Simulation summary

[r2SCAN meta-GGA] hexagonal Ti4AlC2S (P-6m2, No. 187): atomic volume = 13.2 Å3/atom